Calculated properties

formula & space group & theory & remark & carrier thermal conductivity LσT at room temperature calculated with PBEsol [W m⁻¹ K⁻¹] & K/μ & longitudinal sound velocity [km/s] & transverse acoustic velocity [km/s] & average sound speed v$_{avg}$ [km/s] & Debye temperature [K] & κ$_{ph}$,min [W m⁻¹ K⁻¹] \\
\hline
Ti$_5$C$_3$As$_2$ & R$\bar{3}$m & r2SCAN & metallic, and in good metals electrons carry most of the heat & 24 & 2.14 & 7.50 & 4.02 & 4.49 & 575 & 1.6 \\
Heusler Co$_2$HfSn & - & r2SCAN & metallic, and in good metals electrons carry most of the heat & 27 & 1.84 & 5.08 & 2.85 & 3.17 & 383 & 0.98 \\